First-principles data

Formula & Symmetry & System & Method & Remark & Result \\
\hline
In3NiCo2 & No. 123 & - & PBEsol+DMFT & - & Sommerfeld constant 23.646 mJ/(mol K²) \\
YPt2Ga2 & I4/mmm & - & r²SCAN & - & energy above the convex hull 55 meV per atom; atomization energy per atom 5.23 eV/atom; electronic density of states at the Fermi level N(EF) 0.50 per eV per atom; bare electronic specific heat coefficient γ 5.85 mJ/(mol K²); mass density 11.05 g/cm^3; formation energy E_f calculated with spin–orbit coupling (SOC) -0.981 eV/atom \\
Ga3Zn3Ti2 & No. 47 & - & r²SCAN & - & energy above the convex hull 0.0 meV per atom; atomization energy per atom 3.19 eV/atom; electronic density of states at the Fermi level N(EF) 0.31 per eV per atom; bare electronic specific heat coefficient γ 5.84 mJ/(mol K²); mass density 7.06 g/cm^3 \\
InAg6O8Cl & No. 225 & - & r²SCAN & - & energy above the convex hull 2 meV per atom; atomization energy per atom 3.20 eV/atom; electronic density of states at the Fermi level N(EF) 0.50 per eV per atom; bare electronic specific heat coefficient γ 18.9 mJ/(mol K²); mass density 6.50 g/cm^3 \\
PtMgSr & No. 129 & - & r²SCAN & - & energy above the convex hull 0.0 meV per atom; atomization energy per atom 3.86 eV/atom; electronic density of states at the Fermi level N(EF) 0.31 per eV per atom; bare electronic specific heat coefficient γ 2.22 mJ/(mol K²); mass density 6.93 g/cm^3; formation energy E_f calculated with spin–orbit coupling (SOC) -0.764 eV/atom \\
Al4CuCo & No. 12 & - & PBEsol+DMFT & - & Sommerfeld constant 4.962 mJ/(mol K²) \\
SrSi2B2O8 & No. 62 & - & r²SCAN & - & phonon entropy Sph(50 K) 9 J/(mol K); phonon entropy Sph(100 K) 36 J/(mol K); phonon entropy Sph(200 K) 104 J/(mol K); phonon entropy Sph(298 K) 166 J/(mol K); phonon entropy Sph(600 K) 328 J/(mol K); phonon entropy Sph(1000 K) 474 J/(mol K) \\
Ga2SrAs2 & No. 10 & - & r2SCAN, harmonic & - & edge wavenumber ratio ν_high/ν_low for the first gap in the r2SCAN lattice vibration spectrum (1 in the absence of a gap) 1.04; vibrational zero-point energy at the r²SCAN level 27.7 meV per atom; r2SCAN phonon entropy Sph(298 K) 181.0 J/(mol K) \\
UThY2As4 & No. 10 & - & r2SCAN+rVV10 & - & energy above the convex hull 3 meV per atom; atomization energy per atom 5.77 eV/atom; electronic density of states at the Fermi level N(EF) 0.30 per eV per atom; bare electronic specific heat coefficient γ 5.76 mJ/(mol K²); mass density 7.77 g/cm^3; formation energy E_f calculated with spin–orbit coupling (SOC) -1.605 eV/atom \\
ZnGe13Si17P & No. 1 & - & r²SCAN & - & energy above the convex hull 50 meV per atom; atomization energy per atom 4.18 eV/atom; electronic density of states at the Fermi level N(EF) 0.15 per eV per atom; bare electronic specific heat coefficient γ 11.2 mJ/(mol K²); mass density 3.73 g/cm^3 \\
NbRu2Ni & P4/mmm & - & PBEsol+DMFT & - & Sommerfeld constant 10.076 mJ/(mol K²) \\
Nd5Sb3 & P63/mcm & - & r2SCAN+rVV10 & 4f levels left out & energy above the convex hull 0.0 meV per atom; electronic density of states at the Fermi level N(EF) 0.84 per eV per atom; bare electronic specific heat coefficient γ 15.84 mJ/(mol K²); mass density 7.44 g/cm^3; formation energy E_f calculated with spin–orbit coupling (SOC) -1.159 eV/atom \\
Tc2TiPa & No. 225 & - & r2SCAN, harmonic, at constant volume & - & harmonic heat capacity CV at 298 K (r2SCAN) 95.6 J/(mol K) \\
(110)-oriented Al2InNi3 surface & No. 123 & 4.1 Å thin film & PBEsol+DMFT & - & Sommerfeld constant 14.988 mJ/(mol K²) \\
RuCa3Br3 & No. 11 & - & r2SCAN+rVV10 & - & energy above the convex hull 33 meV per atom; atomization energy per atom 3.98 eV/atom; electronic density of states at the Fermi level N(EF) 0.24 per eV per atom; bare electronic specific heat coefficient γ 3.92 mJ/(mol K²); mass density 3.65 g/cm^3 \\
ZnAu6Mn & No. 12 & - & PET-OMat, harmonic, on a structure that the potential relaxed and DFT didn't & - & first phononic band gap edge ratio from a machine-learned interatomic potential (upper/lower, 1 when there is no gap) 1; MLIP zero-point energy E_ZPE 17.2 meV per atom; vibrational entropy at 298 K from a machine-learning potential 384.8 J/(mol K) \\
Gd3YC2Te2 & P3m1 & - & r²SCAN & - & energy above the convex hull 18 meV per atom; atomization energy per atom 5.51 eV/atom; electronic density of states at the Fermi level N(EF) 0.11 per eV per atom; bare electronic specific heat coefficient γ 2.08 mJ/(mol K²); mass density 7.57 g/cm^3; formation energy E_f calculated with spin–orbit coupling (SOC) -1.018 eV/atom \\
Ti6Ta3ZrHf2 & No. 65 & with the lattice vectors of Hf2ZrTa3Mn6 & PBEsol+DMFT & - & Sommerfeld constant 42.12 mJ/(mol K²) \\
UInI6 & No. 12 & - & r2SCAN+rVV10 & - & energy above the convex hull 89 meV per atom; atomization energy per atom 3.02 eV/atom; electronic density of states at the Fermi level N(EF) 0.29 per eV per atom; bare electronic specific heat coefficient γ 5.44 mJ/(mol K²); mass density 5.54 g/cm^3; formation energy E_f calculated with spin–orbit coupling (SOC) -0.826 eV/atom \\
Cu2RuLa2 & No. 12 & - & r²SCAN & - & energy above the convex hull 65 meV per atom; atomization energy per atom 4.54 eV/atom; electronic density of states at the Fermi level N(EF) 0.73 per eV per atom; bare electronic specific heat coefficient γ 8.60 mJ/(mol K²); mass density 7.40 g/cm^3 \\
NiPtW & No. 107 & - & PBEsol+DMFT & - & Sommerfeld constant 7.077 mJ/(mol K²) \\
VHfRu2N4 & No. 160 & with the lattice vectors of Al2HfVN4 & PBEsol+DMFT & - & Sommerfeld constant 10.920 mJ/(mol K²) \\
Ba2Pd6InB & R-3m & - & r²SCAN & - & energy above the convex hull 39 meV per atom; atomization energy per atom 4.29 eV/atom; electronic density of states at the Fermi level N(EF) 0.41 per eV per atom; bare electronic specific heat coefficient γ 9.7 mJ/(mol K²); mass density 8.38 g/cm^3 \\
Cu3MnCa2As4 & No. 115 & - & r²SCAN & - & energy above the convex hull 29 meV per atom; atomization energy per atom 3.70 eV/atom; electronic density of states at the Fermi level N(EF) 0.13 per eV per atom; bare electronic specific heat coefficient γ 3.0 mJ/(mol K²); mass density 5.72 g/cm^3 \\
B2 AgSc & - & - & PET-OMAD-S (machine-learned potential) & - & linear CTE α_avg (300 K) 15.12 ppm/K; average Grüneisen parameter at 300 K 1.878; constant-pressure heat capacity at 300 K 49.26 J/(mol K); S(298.15 K) 81.38 J/(mol K) \\
NiNbAs & No. 62 & - & r2SCAN+DMFT at 600 K with a fixed double counting & - & relative DMFT spectral weight of the magnetic ions at the poorer gap edge (taken as 0 for no gap or a gap set by a wide band) 0.00 %; electronic heat capacity coefficient by DMFT 0.936 mJ/(mol K²) \\
Mg2ZrAg3 & P4/mmm & - & r²SCAN & - & energy above the convex hull 39 meV per atom; atomization energy per atom 3.10 eV/atom; electronic density of states at the Fermi level N(EF) 0.44 per eV per atom; bare electronic specific heat coefficient γ 6.24 mJ/(mol K²); mass density 6.86 g/cm^3 \\
AgZrMg & No. 129 & - & r²SCAN & - & energy above the convex hull 4 meV per atom; atomization energy per atom 3.56 eV/atom; electronic density of states at the Fermi level N(EF) 0.32 per eV per atom; bare electronic specific heat coefficient γ 2.28 mJ/(mol K²); mass density 6.06 g/cm^3 \\
defect chalcopyrite mercury thiogallate (HgGa2S4) & - & - & r²SCAN & - & heat capacity at constant volume (50 K) 49.0 J/(mol K); heat capacity at constant volume (100 K) 92.4 J/(mol K); heat capacity at constant volume (200 K) 140.7 J/(mol K); heat capacity at constant volume (298 K) 157.5 J/(mol K); heat capacity at constant volume (600 K) 170.1 J/(mol K); heat capacity at constant volume (1000 K) 172.9 J/(mol K) \\
Ti2CoIr2AuAl2 & P-4m2 & - & r²SCAN & - & energy above the convex hull 89 meV per atom; atomization energy per atom 5.63 eV/atom; electronic density of states at the Fermi level N(EF) 0.52 per eV per atom; bare electronic specific heat coefficient γ 9.84 mJ/(mol K²); mass density 11.36 g/cm^3; formation energy E_f calculated with spin–orbit coupling (SOC) -0.766 eV/atom \\
K2TeO3 & P-3 & - & r²SCAN & - & phonon entropy Sph(50 K) 26.4 J/(mol K); phonon entropy Sph(100 K) 72.6 J/(mol K); phonon entropy Sph(200 K) 142.2 J/(mol K); phonon entropy Sph(298 K) 190.2 J/(mol K); phonon entropy Sph(600 K) 285.0 J/(mol K); phonon entropy Sph(1000 K) 358.8 J/(mol K) \\
amorphous Si37B35Al28 oxide & - & - & r2SCAN+rVV10 & a learned potential made the glass & vibrational contribution to the entropy at 300 K 1.67 k_B per atom; zero point energy EZP 109 meV per atom \\